rhombohedral ScCuO<sub>2</sub>, +2% biaxial strain in the (10-10) plane by GGA-PBEsol -> lowest optical phonon at the zone centre (negative if imaginary) 134.5 cm⁻¹, lattice thermal conductivity across the c axis at 300 K 15.43 W/(m K)
B<sub>2</sub>PN, two-dimensional structure, +1.5% biaxial strain in its plane by GGA-PBEsol -> lowest optical phonon at the zone centre (negative if imaginary) 138.4 cm⁻¹
AuCu3-type LuPd<sub>3</sub> by DFT-LDA -> lowest optical phonon at the zone centre (negative if imaginary) 120.7 cm⁻¹
Ta<sub>3</sub>NbC<sub>2</sub> in No. 156 by PET-MAD-S 1.6 (machine-learned potential) -> lowest optical phonon at the zone centre (negative if imaginary) 51.82 cm⁻¹
hcp Y in No. 194 by MEAM (force field) -> lowest optical phonon at the zone centre (negative if imaginary) 97.84 cm⁻¹
NbW<sub>3</sub>Ti<sub>2</sub>C<sub>6</sub> in No. 12 by PET-OMAD-S (machine-learned potential) -> lowest optical phonon at the zone centre (negative if imaginary) -85.51 cm⁻¹
rhombohedral NaN<sub>3</sub> by DFT-LDA -> lowest optical phonon at the zone centre (negative if imaginary) 141.5 cm⁻¹
TiTaCu<sub>2</sub> in No. 187 by SevenNet-0 (machine-learned potential) -> lowest optical phonon at the zone centre (negative if imaginary) 65.49 cm⁻¹
HfVCSi in No. 123 by PET-OMat-S (machine-learned potential) -> lowest optical phonon at the zone centre (negative if imaginary) -225.6 cm⁻¹
GaAl<sub>3</sub>N<sub>4</sub> in No. 115, +3% uniaxial strain along [001], other dimensions held by GGA-PBEsol -> lowest optical phonon at the zone centre (negative if imaginary) 178.0 cm⁻¹
MgZn<sub>2</sub>S<sub>3</sub> in No. 119 by GGA-PBEsol -> lowest optical phonon at the zone centre (negative if imaginary) 82.49 cm⁻¹, mean electronic relative permittivity 5.341, mean lattice thermal conductivity at 300 K 15.85 W/(m K), lattice thermal conductivity across the c axis at 300 K 17.67 W/(m K), mean lattice thermal conductivity at 300 K with a single isotope of each element 16.46 W/(m K), long-wavelength refractive index (mean over directions) 2.311
MoW2 in Immm by GGA-PBEsol -> lowest optical phonon at the zone centre (negative if imaginary) -46.37 cm⁻¹